| Formula | Space group | Case | Method | Remark | Result | experiment |
|---|---|---|---|---|---|---|
| SrNbRuAs2 | No. 119 | - | DFT (r2SCAN) | - | formation energy -0.77 eV per atom | - |
| C17H15NO3 | No. 2 | - | r2SCAN+rVV10 | - | energy above hull 209 meV/atom; cohesive energy 5.14 eV/atom; density 1.42 g/cm³ | - |
| Sr2AsN3 | No. 36 | treated as non-magnetic | DFT (r2SCAN) | - | formation energy -0.63 eV per atom | - |
| AgRbK2OI2 | I4mm | - | DFT (r2SCAN) | - | lowest optical phonon at the zone centre (negative if imaginary) 19.72 cm⁻¹; mean electronic relative permittivity 3.127; long-wavelength refractive index (mean over directions) 1.768; birefringence (extraordinary less ordinary index) 0.100 | - |
| Mg3AlSn2 | No. 65 | - | DFT (r2SCAN) | - | absorption of a small sphere in water (400 to 700 nm) 7.0 μm²/μm³; absorption of a small sphere in water (700 to 1350 nm) 3.9 μm²/μm³ | - |
| WAlGe | No. 107 | - | DFT (r2SCAN) | - | unscreened plasma energy of free electrons 3.74 eV; least unscreened plasma energy over polarisations 2.78 eV; lowest plasmon 20.26 eV; interband onset 0.49 eV; sunlight absorbed by an opaque piece 53 %; daylight through a 10 nm film 35 % | - |
| KCa2PuO6 | R3 | - | r2SCAN+U | - | electrons per atom (filled shells, O 2p) 4.8; band centre from the valence band top (filled shells, O 2p) -1.62 eV | - |
| 2H-AgNiO2(0001) slab | No. 194 | top layer a half-occupied layer of Ag, then O | DFT (r2SCAN) | - | work function 3.82 eV | - |
| ZrF4 | P21/c | - | DFT (r2SCAN) | - | vibrational free energy (50 K) 57 meV/atom; vibrational free energy (100 K) 55 meV/atom; vibrational free energy (200 K) 46 meV/atom; vibrational free energy (298 K) 29 meV/atom; vibrational free energy (600 K) -63 meV/atom; vibrational free energy (1000 K) -241 meV/atom | - |
| Ti8NiRh3 | No. 123 | - | DFT (r2SCAN) | - | shear modulus 83.5 GPa; Young's modulus 215 GPa; Poisson ratio 0.29; density 6.91 g/cm³; hydrostatic bulk modulus 167 GPa; universal anisotropy index 0.13 | - |
| Rb2CaCdSb2 | No. 72 | - | r2SCAN+rVV10 | - | volume 36.7 Å³ per atom | - |
| Pd(SO4)2 | No. 12 | at a temperature of 600 K | r2SCAN+rVV10 | - | median speed (heat carriers) 2.7 km/s; median lifetime (heat carriers) 1.8 ps | - |
| WZnAl2 | No. 119 | - | DFT (PBEsol) | - | density of states within about 0.2 eV of the Fermi level 0.133 states/eV per atom; energy relative to the I4/mmm structure 30.82 meV/atom | - |
| Pb2GeTeSe2 | P3m1 | - | r2SCAN+rVV10 | - | density 7.51 g/cm³; energy above competing phases 40 meV/atom; cohesive energy 3.44 eV/atom | - |
| Sc7Sn3N2 | No. 139 | - | Eliashberg theory (on r2SCAN's linear response, with PBEsol's spin-orbit correction) | - | Sommerfeld coefficient γ in r2SCAN, with any correction for spin-orbit coupling 18.96 mJ/(mol K²); superconducting temperature by anisotropic Eliashberg theory in r2SCAN, with any correction for spin-orbit coupling 0.0 K; electron-phonon coupling λ 0.26; superconducting temperature by isotropic Eliashberg theory in r2SCAN, with any correction for spin-orbit coupling 0.0 K; product of λ and the phonons' mean square energy in r2SCAN, with any correction for spin-orbit coupling 229 meV²; logarithmic mean energy of the phonons that couple 25.0 meV | - |
| Co2Ni3Pt | No. 166 | - | DFT (r2SCAN) | - | log moment slope with log volume 0.52; hydrostatic bulk modulus 220 GPa | - |
| Li2Pt3Ge | P4332 | - | DFT (r2SCAN) | - | bulk modulus 135 GPa | - |
| Sb2S3 | No. 12 | sulfur self-interstitial | r2SCAN+rVV10 with HSE06 band edges | further charges may be stable | transition level above valence band (+2/0) 0.58 eV; transition level below conduction band (+2/0) 1.19 eV; transition level above valence band (0/-2) 0.73 eV; transition level below conduction band (0/-2) 1.04 eV | - |
| crystalline HfMoN2/amorphous ZrO2, with 2 interfacial O atoms per nm² | - | - | DFT (r2SCAN) | a learned potential made the glass | work function of the parted electrode 5.095 eV; unrelaxed work of separation 4.242 J/m² | - |
| ordered KSe0.5S2.5 | No. 1 | - | r2SCAN+rVV10 shifted to the HSE06 gap | - | calculated onset above band gap 0.18 eV; onset of direct absorption at 10 per μm 2.45 eV; direct absorption at 589 nm 0.00 per μm; efficiency of an ideal solar cell 0.5 μm thick by direct absorption 14.4 % | - |
| SrGeTeO6 | No. 149 | strontium-site lithium, under the most favorable growth conditions for the defect | r2SCAN with HSE06 band edges | further charges may be stable | formation energy with Fermi level in mid gap 1.68 eV | - |
| AuMo6Se8 | No. 148 | - | DFT (r2SCAN) | - | bulk modulus 53 GPa | - |
| Ca6Bi3As | No. 14 | - | r2SCAN+rVV10 | - | mean Bader basin volume (Ca) 17.1 Å³; mean Bader basin volume (Bi) 64.6 Å³; mean Bader basin volume (As) 48.2 Å³ | - |
| BiSb2Te4 | No. 166 | two-dimensional crystal, 1 layer thick | r2SCAN+D3(BJ) | doubtful: differences from other cells or methods may come from unequal k-meshes, smearings or other settings | cleavage energy 0.39 J/m² | - |
| beta-Si3N4 | - | silicon-site carbon | PBE0 | - | transition level above valence band (+1/0) 0.82 eV; transition level above valence band (0/-2) 4.64 eV | - |
| Ir2Si | No. 62 | - | DFT (r2SCAN) | - | shear modulus 118 GPa; Young's modulus 312 GPa; Poisson ratio 0.33; density 17 g/cm³; hydrostatic bulk modulus 303 GPa; universal anisotropy index 0.38 | density = 17.066 g/cm³ (X-ray) |
| K2CeMgS4 | No. 10 | - | r2SCAN+rVV10 | - | mean Bader basin volume (K) 20.6 Å³; mean Bader basin volume (Ce) 18.3 Å³; mean Bader basin volume (Mg) 6.2 Å³; mean Bader basin volume (S) 33.0 Å³ | - |
| MgWPd6 | P4/mmm | - | DFT (r2SCAN) | - | shear modulus 86.2 GPa; Young's modulus 223 GPa; Poisson ratio 0.29; density 11.7 g/cm³; hydrostatic bulk modulus 181 GPa; universal anisotropy index 0.39 | - |
| Sc2W4Si5 | No. 72 | - | DFT (r2SCAN) | - | volume 15.2 Å³ per atom | - |
| B2 RuAl | Pm-3m | -1.5% uniaxial strain along [111] | CHGNet 0.3.0 (machine-learned potential) | - | lowest optical phonon at the zone centre (negative if imaginary) 160.0 cm⁻¹ | - |
| HfHgSe2 | P3m1 | - | DFT (r2SCAN) | - | density 7.505 g/cm³; mean distance to the nearest neighbour 2.899 Å; lattice constant a 3.741 Å; lattice constant c 9.806 Å; mean distance from the Se site to its 3 nearest neighbours 2.665 Å | - |
| Hg3SeTe2 | P63mc | - | DFT (PBEsol) | metallic, and in good metals electrons carry most of the heat; the lattice part leaves out scattering by electrons, so may be too high | lowest optical phonon at the zone centre (negative if imaginary) 14.55 cm⁻¹; lattice thermal conductivity across the c axis at 300 K 0.775 W/(m K) | - |